Calculated properties

| Compound | Space group | Method | Shortest distance from Li to its first shell of neighbours [Å] | Longest distance from Li to its first shell of neighbours [Å] |
|---|---|---|---|---|
| monoclinic CrLiS2 | C2/m, #12 | DFT-PBEsol | 2.550 | 2.577 |